DFT results

formula; space group; system; functional; remark; result
Tl2BiOF5; I4mm; fixed Cs2BiOF5 cell; HSE; -; "mean NN distance 2.223 Å; average Tl-site bond length (12 nearest neighbors) 3.413 Å"
SrPtF6; Fm-3m; under biaxial strain of +4.5% in the (001) plane, other dimensions fixed; HSE; -; "mean NN distance 2.004 Å; shortest Sr–neighbor distance in the first coordination shell 2.399 Å; maximum first-shell Sr–neighbour separation r_max 2.580 Å"
InGa4P3Sb2; Imm2; [001] axis strained by +1.6%, remaining dimensions unchanged; HSE; -; "mean NN distance 2.484 Å; shortest In–neighbor distance in the first coordination shell 2.564 Å; maximum first-shell In–neighbour separation r_max 2.761 Å"
CrB-type YGe (100); -; 4.2 Å thick film; r²SCAN; -; "mean NN distance 2.747 Å; z_max − z_min of the slab's atomic positions 2.299 Å; shortest interatomic distance 2.590 Å"
Cd5Al3; P4/mmm; on the lattice of Ag5Al3; r²SCAN; -; "mean NN distance 2.767 Å; average distance from the Cd site to the atoms in its nearest-neighbour shell 2.953 Å"
Ca2Pt2In (010); C2/c; 11.3 Å thick film; r²SCAN; -; "mean NN distance 2.745 Å; z_max − z_min of the slab's atomic positions 10.22 Å; shortest interatomic distance 2.601 Å"
Pb3ZnS2Se2; R3m; on the lattice of Pb3CdS2Se2; HSE; -; "mean NN distance 2.803 Å; average Zn-site bond length (6 nearest neighbors) 2.802 Å"
SnZnS2; R3m; under biaxial strain of +1.5% in the (0001) plane, other dimensions fixed; r2SCAN+rVV10; -; "mean NN distance 2.437 Å; shortest S–neighbor distance in the first coordination shell 2.263 Å; maximum first-shell S–neighbour separation r_max 2.611 Å"
W2S3Te; C2/m; sheet, 2 layers; r2SCAN+D3(BJ); -; "mean NN distance 2.454 Å; thickness t measured between outermost atomic centres 10.01 Å; average interlayer spacing 6.270 Å"
Sb2MoO6; Aea2; -; GGA-PBEsol; doubtful; "mean NN distance 1.890 Å; lattice parameter a 5.473 Å; length of lattice vector b 15.85 Å; lattice parameter c 5.721 Å; average Sb-site bond length (6 nearest neighbors) 2.387 Å"
Nb3Au; P4/nmm; fixed Nb3Cu cell; r²SCAN; -; "mean NN distance 2.771 Å; average Au-site bond length (14 nearest neighbors) 2.953 Å"
Hf3Zr2Mn (100); Cmmm; 7.3 Å thick film; r²SCAN; -; "mean NN distance 2.750 Å; z_max − z_min of the slab's atomic positions 5.104 Å; shortest interatomic distance 2.523 Å"
ScNi2Sb (10-10); P6_3/mmc; 3.6 Å thick film; r²SCAN; -; "mean NN distance 2.390 Å; z_max − z_min of the slab's atomic positions 2.204 Å; shortest interatomic distance 2.345 Å"
Ti3Cu2 (110); I4/mmm; 4.3 Å thick film; r²SCAN; -; "mean NN distance 2.510 Å; z_max − z_min of the slab's atomic positions 2.074 Å; shortest interatomic distance 2.477 Å"
Fe2O3; -; (100)-cut slab, ≈10 Å thick, Fe → Al substitution at the outermost Fe sites; GGA-PBEsol; -; "mean NN distance 1.840 Å; thickness t measured between outermost atomic centres 9.009 Å; nearest-neighbour separation between a substitutional atom and the host film 1.786 Å"
MoRu6Al5; Immm; (001) surface, 6.3 Å film; r²SCAN; -; "mean NN distance 2.562 Å; z_max − z_min of the slab's atomic positions 4.257 Å; shortest interatomic distance 2.547 Å"
IrNi2Sb6 (10-10); P-31m; 11.5 Å thick film; r²SCAN; -; "mean NN distance 2.502 Å; z_max − z_min of the slab's atomic positions 9.577 Å; shortest interatomic distance 2.441 Å"
Fe2P-type Pd2Ge; -; under biaxial strain of -3% in the (0001) plane, other dimensions fixed; r²SCAN; -; "mean NN distance 2.470 Å; shortest Pd–neighbor distance in the first coordination shell 2.414 Å; maximum first-shell Pd–neighbour separation r_max 2.864 Å"
Ti5Mo3; P4/mmm; [001] axis strained by -2.25%, remaining dimensions unchanged; r²SCAN; -; "mean NN distance 2.672 Å; shortest Ti–neighbor distance in the first coordination shell 2.636 Å; maximum first-shell Ti–neighbour separation r_max 3.222 Å"
SnI2; P3m1; +3.38% shear strain between [0001] and [1-100]; r2SCAN+rVV10; -; "mean NN distance 3.177 Å; shortest I–neighbor distance in the first coordination shell 3.171 Å; maximum first-shell I–neighbour separation r_max 3.195 Å"
SrRhCl6; R-3m; -; GGA-PBEsol; -; mean NN distance 2.385 Å
monoclinic GdNbO4 (010); -; 5.5 Å thick film; GGA-PBEsol; -; "mean NN distance 1.909 Å; z_max − z_min of the slab's atomic positions 4.643 Å; shortest interatomic distance 1.833 Å"
MnCoNbSi2; I-4m2; fixed MnCoZrSi2 cell; GGA-PBEsol; -; "mean NN distance 2.389 Å; average Nb-site bond length (16 nearest neighbors) 2.977 Å"
MnCl2; P2_1; fixed CrCl2 cell; rVV10; -; "mean NN distance 2.484 Å; average Mn-site bond length (4 nearest neighbors) 2.497 Å"
LiSnN; P6_3mc; fixed LiGeN cell; r²SCAN; -; "mean NN distance 2.054 Å; average Sn-site bond length (3 nearest neighbors) 2.112 Å"
Ag2Na3H5; C2/m; fixed K2Na3H5 cell; r²SCAN; -; "mean NN distance 2.059 Å; average Ag-site bond length (7 nearest neighbors) 2.537 Å"
MoN; P6_3/mmc; under +1.5% shear between [0001] and [11-20]; r²SCAN; -; "mean NN distance 2.143 Å; shortest N–neighbor distance in the first coordination shell 2.124 Å; maximum first-shell N–neighbour separation r_max 2.226 Å"
Rb2Cd2H4ClF; I4/mmm; fixed Rb2Mg2H4ClF cell; r²SCAN; -; "mean NN distance 2.319 Å; average Cd-site bond length (5 nearest neighbors) 2.117 Å"
RbRuF6 (11-20); R-3m; 7.8 Å thick film; HSE; -; "mean NN distance 1.992 Å; z_max − z_min of the slab's atomic positions 6.679 Å; shortest interatomic distance 1.837 Å"
Sr2CaGa2Ge2 (010); Immm; 6.9 Å thick film; r²SCAN; -; "mean NN distance 2.808 Å; z_max − z_min of the slab's atomic positions 5.171 Å; shortest interatomic distance 2.458 Å"
CrMoCN (11-20); P3m1; 5.6 Å thick film; r²SCAN; -; "mean NN distance 1.952 Å; z_max − z_min of the slab's atomic positions 4.205 Å; shortest interatomic distance 1.855 Å"
PtTe; R-3m; under biaxial strain of +1.6% in the (0001) plane, other dimensions fixed; r2SCAN+D3(BJ); -; "mean NN distance 2.615 Å; shortest Pt–neighbor distance in the first coordination shell 2.615 Å; maximum first-shell Pt–neighbour separation r_max 2.744 Å"